1. MnIn(BF4)F2 (C2): r²SCAN+U (remark: has imaginary modes; without LO-TO splitting) maximum zone-center phonon frequency (no LO-TO splitting) 1054 cm^-1
2. Ca4HoAl15 (R-3m, #166): DFT-PBEsol (remark: 4f moments left out) net magnetization 0.00 μB/atom
3. Ag4In2Al (Cm, #8): DFT-r2SCAN mean atoms-in-molecules (AIM) charge on Ag -0.33 e, mean atoms-in-molecules (AIM) charge on In 0.17 e, mean atoms-in-molecules (AIM) charge on Al 0.97 e
4. Ge2OF4 (Cc, #9): r²SCAN+rVV10 (remark: elastically unstable) 11 component of the elastic stiffness tensor in Voigt notation 14.0 GPa, 12 component of the elastic stiffness tensor in Voigt notation 8.7 GPa, 13 component of the elastic stiffness tensor in Voigt notation 5.4 GPa, 22 component of the elastic stiffness tensor in Voigt notation 31.2 GPa, 23 component of the elastic stiffness tensor in Voigt notation 8.3 GPa, 33 component of the elastic stiffness tensor in Voigt notation 22.6 GPa
5. MgRuAl4 (Pmma): DFT-r2SCAN unscreened intraband plasma energy 3.86 eV, minimum unscreened plasma energy over polarizations 3.66 eV, position of the lowest plasmon resonance 17.32 eV, αs (opaque sample) 44 %, visible light transmission (VLT) through a 10 nm film 14 %, width of the energy range where the principal components of Re ε differ in sign 0.00 eV
6. Zr3MnNi8 (R3m): DFT-r2SCAN plasma frequency ωp 2.52 eV, Fermi-surface rms average of vF 2.40 ×10⁵ m/s, ρλ 20.5 ×10⁻¹⁶ Ω m², smallest principal plasma frequency 2.17 eV, ωp,max 2.68 eV, product of resistivity and electron mean free path along the most favourable axis 18.0 ×10⁻¹⁶ Ω m²
7. RuSbS (P21/c), at 300 K: DFT-r2SCAN lattice heat conductivity 21 W m⁻¹ K⁻¹, lattice contribution to thermal conductivity in the isotopically pure limit 22 W m⁻¹ K⁻¹, κL at 100 nm grain size 9.1 W m⁻¹ K⁻¹, lattice component of thermal diffusivity 11 mm²/s, CV 2.00 MJ/(m³ K), anharmonic linewidth/frequency (heat-capacity-weighted, %) 0.36
8. strontium hexafluoroarsenate (I-42d, #122): DFT-r2SCAN 11 component of the elastic stiffness tensor in Voigt notation 12.0 GPa, 12 component of the elastic stiffness tensor in Voigt notation 7.7 GPa, 13 component of the elastic stiffness tensor in Voigt notation 2.9 GPa, 33 component of the elastic stiffness tensor in Voigt notation 11.5 GPa, 44 component of the elastic stiffness tensor in Voigt notation 1.5 GPa, 66 component of the elastic stiffness tensor in Voigt notation 0.6 GPa
9. Ba4Au2CuAgAs4 (Imm2, #44): rMS-RPBEl (remark: doubtful: it includes the strain energy of another functional's geometry) ΔE_mix vs. P-6m2 Ba2AuCuAs2 and P-6m2 Ba2AuAgAs2 -2.050 meV per atom
10. CrRu5Al4 (P4/mmm, #123): DFT-r2SCAN 11 component of the elastic stiffness tensor in Voigt notation 364 GPa, 12 component of the elastic stiffness tensor in Voigt notation 158 GPa, 13 component of the elastic stiffness tensor in Voigt notation 156 GPa, 33 component of the elastic stiffness tensor in Voigt notation 358 GPa, 44 component of the elastic stiffness tensor in Voigt notation 141 GPa, 66 component of the elastic stiffness tensor in Voigt notation 144 GPa
11. C6H11NO3S (C2, #5): r²SCAN+rVV10 hole mass 10° off the bc-plane normal 8.3 mₑ, hole effective mass along [010] 15 mₑ, hole effective mass at 10 degrees from the crystallographic c direction 39 mₑ
12. Ga4SnO8(71-1) slab (C2/m, #12), Ga4SnO8 termination above Ga4SnO8: DFT-r2SCAN outward relaxation of surface Sn atoms relative to the slab center -0.24 Å
13. aluminum thiophosphate (C2/m, #12): r²SCAN+rVV10 m*_DOS,h 2.6 mₑ, effective DOS Nv (T = 300 K) 1e+20 cm^-3, splitting of the top two valence bands 0.18 eV
14. LaVN3 (P1, #1): DFT-r2SCAN (remark: signs depend on the cell's orientation) piezoelectric strain coefficient d21 -2.9 pC/N, piezoelectric strain coefficient d22 17.6 pC/N, piezoelectric strain coefficient d23 0.9 pC/N, piezoelectric strain coefficient d24 -24.2 pC/N, piezoelectric strain coefficient d25 -4.8 pC/N, piezoelectric strain coefficient d26 -9.1 pC/N
15. Rb5HCl4 (Immm): r²SCAN+rVV10 energy above the convex hull 13 meV per atom, E_coh per atom 3.04 eV per atom, mass per unit volume 2.81 g cm⁻³
16. Cs2AuCl (P4/mmm): BEEF-vdW (remark: without LO-TO splitting) maximum zone-center phonon frequency (no LO-TO splitting) 96 cm^-1
17. Ca6HfO8 (Fm-3m, #225): RS-DDH calculated lowest direct bandgap 6.979 eV
18. Li2CuI4 (P-42m, #111): r²SCAN+rVV10 shifted to the HSE06 gap calculated onset–gap separation (E_onset − E_gap) 0.14 eV, energy at which direct absorption first reaches 10 per micrometre 1.50 eV, absorption coefficient at 589 nm from direct transitions 21 per μm, limiting efficiency of a 0.5-micrometre-thick solar cell based on the direct absorption spectrum 28.1 %
19. Ba2YMn3O7 (Pmmm): DFT-r2SCAN fraction of the positive contribution to thermal expansion canceled by modes with negative Grüneisen parameters at room temperature (r2SCAN) 0.00 %, αV/3 at room temperature (r2SCAN, full QHA) 13.3 ppm/°C, Eα² at room temperature (Young's modulus E, mean linear CTE α from r2SCAN) 28.5 J/(m³ K²)
20. Ba6MgHf(BO3)6 (R-3, #148): DFT-HSE06 calculated minimum vertical gap between the valence and conduction bands 6.40 eV
21. Cu2In2Se3S (C2, #5), Mg atom occupying a Cu lattice site, in the growth that favours it most: r²SCAN with HSE06 band edges (remark: further charges may be stable) defect formation energy of the +1 charge state for EF at the valence band edge -0.22 eV, defect formation energy of the 0 charge state for EF at the valence band edge 0.65 eV
22. Li4Pt2PbSn (P-4m2, #115): DFT-r2SCAN electronic density of states N(EF) with SO coupling 0.33 per eV per atom
23. CsLiPbCl6 (P312): r²SCAN+rVV10 calculated minimum vertical gap between the valence and conduction bands 2.16 eV, calculated band gap including spin-orbit coupling 2.15 eV
24. HfTa2N (P4/nmm, #129): DFT-r2SCAN mean atoms-in-molecules (AIM) charge on Hf 1.83 e, mean atoms-in-molecules (AIM) charge on Ta 0.07 e, mean atoms-in-molecules (AIM) charge on N -1.97 e